Formula	Symmetry	Method	Result
BiLi2Rb	Fm-3m	r2SCAN meta-GGA	unit cell volume 430.1 Å³; number of formula units Z 4
RbAuO2	Cmcm	r2SCAN meta-GGA	volume of the conventional unit cell 346.2 Å³; number of formula units Z 4; volume per atom 21.64 Å³
CsSnO(BO3)	P-62m	r2SCAN meta-GGA	unit cell volume (21 atoms) 299.9 Å³
Pt5ScSb	P4/mmm	MACE-MPA-0 (machine-learned potential)	volume of the conventional unit cell (7 atoms) 123.8 Å³
PdSc2Sb3	P-4m2	PET-OMat-S (machine-learned potential)	conventional cell volume 138.1 Å³; number of formula units Z 1
Ti2ScKO6	Pmm2	DFT (PBEsol)	volume of the unit cell (Z = 1) 122.9 Å³
ordered Ge0.125Si0.875	Pm	PET-OMat-S (machine-learned potential)	volume of the unit cell 166.1 Å³; number of atoms in the cell 8
ZnAg2Au	I-4m2	WC	unit cell volume (8 atoms) 128.3 Å³
PdNiTeO6	P42nm	r2SCAN+U	cell volume V (Z = 2) 193.1 Å³
TiGa4C4	P-3m1	r2SCAN meta-GGA	conventional cell volume (18 atoms) 212.4 Å³
ordered Ga2P0.5Sb0.5Bi	I-42m	PET-MAD-S 1.6 (machine-learned potential)	unit-cell volume (16 atoms) 446.9 Å³
LaMoN3	C2/c	r2SCAN meta-GGA	unit cell volume (40 atoms) 652.8 Å³
Sc2Ge2Te5	Cm	DFT (PBEsol)	unit-cell volume (Z = 2) 501.1 Å³
Rb2Cs2OAt2	I4/mmm	r2SCAN+D3(BJ)	volume of the conventional unit cell 616.0 Å³; number of atoms in the cell 14
In3Te2S2	P-1	PET-OMat-S (machine-learned potential)	volume of the unit cell 192.9 Å³; number of atoms in the cell 7
MoW2V2O14	Pmmn	r2SCAN+rVV10	unit cell volume 502.7 Å³; number of atoms in the cell 38
Fe9Nb2Zr	P3m1	r2SCAN meta-GGA	volume of the unit cell (Z = 1) 163.9 Å³
Pd3CaO6	Cmmm	r2SCAN meta-GGA	volume of the unit cell 232.6 Å³; number of atoms in the cell 20
Co13Cu5O24	Cm	r2SCAN+U	volume of the unit cell 778.7 Å³; number of formula units Z 2
ordered In0.5Ga0.5N	R3m	DFT (PBE)	unit-cell volume (hexagonal axes) 166.9 Å³; number of atoms in the cell 12
ordered W0.5Mo0.5Ge0.5Si1.5	P4mm	PET-OMat-S (machine-learned potential)	volume of the unit cell 84.27 Å³; number of atoms in the cell 6; volume per atom 14.05 Å³
AlInZnZr	Pmmm	MS-B86bl	cell volume V 73.39 Å³; number of formula units Z 1
Nb2Te5	Cmmm	DFT (PBEsol)	cell volume V 476.7 Å³; number of formula units Z 2; volume per atom 34.05 Å³
TaNbSi4	F222	DFT (PBE)	unit cell volume 355.9 Å³; number of formula units Z 4
Nb2GaLuO8	Cm	DFT (PBEsol)	cell volume V 325.8 Å³; number of formula units Z 2
NdSb	P4/mmm	r2SCAN+rVV10	cell volume (2 atoms) 57.10 Å³
Co2SbAsSe2	P21	HSE06 hybrid DFT	cell volume 201.0 Å³; number of formula units Z 2
InGa2P3	I-4m2	DFT (PBEsol)	conventional cell volume (Z = 2) 261.1 Å³
GeC7	P-43m	r2SCAN meta-GGA	cell volume (8 atoms) 57.12 Å³; volume per atom 7.139 Å³
HfZrTi2Se8	C2/m	r2SCAN+rVV10	cell volume V (24 atoms) 569.8 Å³
Ni3Cu	Fmmm	r2SCAN meta-GGA	conventional cell volume (16 atoms) 171.4 Å³
Na3AsS4	I-43m	r2SCAN+rVV10	conventional cell volume (16 atoms) 341.3 Å³